First-principles data

r²SCAN gives cubic Ru2NbIn (Fm-3m, cubic) a C11 of 370 GPa, a C12 of 160 GPa and a C44 of 116 GPa.
r²SCAN+rVV10 predicts that SnGeSe4 (P-42c) has a C11 of 42.3 GPa, a C12 of 8.6 GPa, a C13 of 28.0 GPa, a C33 of 39.8 GPa, a C44 of 24.9 GPa and a C66 of 8.2 GPa.
r²SCAN+rVV10 predicts that orthorhombic Sc2TeS2 (Immm, orthorhombic) has a C44 of 18.6 GPa, a C55 of 43.9 GPa and a C66 of 36.4 GPa.
r²SCAN predicts that orthorhombic Ti2NbB4 (Immm, orthorhombic) has a C11 of 594 GPa, a C12 of 134 GPa, a C13 of 73.3 GPa, a C22 of 458 GPa, a C23 of 128 GPa and a C33 of 531 GPa.
r²SCAN predicts that monoclinic Sr2Ga2Sn3 (C2/m, monoclinic) has a C46 of -7.4 GPa.
r²SCAN+rVV10 predicts that cubic CuGaCr4Te8 (F-43m, cubic) has a C11 of 92.6 GPa, a C12 of 45.2 GPa and a C44 of 31.2 GPa.
r²SCAN predicts that monoclinic Sc8As4Se3 (C2/m, monoclinic) has a C46 of 0.6 GPa.
r²SCAN predicts that orthorhombic La3NiPt2ZnSn2 (Amm2, orthorhombic) has a C44 of 30.7 GPa, a C55 of 46.8 GPa and a C66 of 40.4 GPa.
r²SCAN gives rhombohedral Sr6Ca7 (R-3m, rhombohedral) a C11 of 31.8 GPa, a C12 of 8.5 GPa, a C13 of 4.9 GPa, a C33 of 32.8 GPa, a C44 of 5.2 GPa and a C14 of -0.3 GPa.
r²SCAN predicts that rhombohedral BaPdPtZn (R3m, rhombohedral) has a C11 of 118 GPa, a C12 of 42.6 GPa, a C13 of 27.9 GPa, a C33 of 97.4 GPa, a C44 of 13.9 GPa and a C14 of 0.7 GPa.
r²SCAN+U and HSE06 gives MgMnGa2O6 (R3) a C11 of 368 GPa, a C12 of 155 GPa, a C13 of 120 GPa, a C33 of 338 GPa, a C44 of 97.5 GPa and a C14 of 14.5 GPa.
r²SCAN gives Sc6MoO12 (R-3) a C11 of 272 GPa, a C12 of 139 GPa, a C13 of 117 GPa, a C33 of 323 GPa, a C44 of 97.6 GPa and a C14 of -20.2 GPa.
r²SCAN+rVV10 gives monoclinic Ba3SrCa2Te6 (C2/m, monoclinic) a C11 of 80.5 GPa, a C12 of 12.8 GPa, a C13 of 14.6 GPa, a C22 of 61.7 GPa, a C23 of 32.2 GPa and a C33 of 60.7 GPa.
r²SCAN+U gives monoclinic FeAuO3 (C2/m, monoclinic) a C44 of 24.7 GPa, a C55 of 36.5 GPa, a C66 of 58.0 GPa, a C15 of 51.3 GPa, a C25 of 33.0 GPa and a C35 of -25.1 GPa.
r²SCAN predicts that Ta2Nb3W3 (Immm) has a C44 of 84.2 GPa, a C55 of 68.0 GPa and a C66 of 42.2 GPa.
r²SCAN+rVV10 and r²SCAN gives HIO3 (P212121) a C44 of 22.2 GPa, a C55 of 26.1 GPa and a C66 of 19.3 GPa.